{"compound": "PrHBr2", "space_group": "R3m", "method": "r2SCAN+rVV10", "cell volume (hexagonal axes, Z = 3) [Å³]": 295.0, "volume per atom [Å³]": 24.58}